Computed values

crystal & symmetry & functional & result \\
\hline
O$_{6}$TeTm$_{2}$ (1 0 3) surface & P4$_{2}$/mnm, #136 & r²SCAN & γ$_{surf}$ 1.5 J/m^2 \\
LiNiO2 & C2/m & r2SCAN+U & unsigned quadrupole coupling constant (QCC) of Ni 19.3 MHz; Ni NQR frequency ν$_{NQR}$ (highest line) 9.74 MHz; principal component of the electric field gradient at the oxygen site -6.08 ×10²¹ V/m²; asymmetry parameter η of the O EFG tensor 0.22; unsigned quadrupole coupling constant (QCC) of O 3.76 MHz; O NQR frequency ν$_{NQR}$ (highest line) 1.12 MHz \\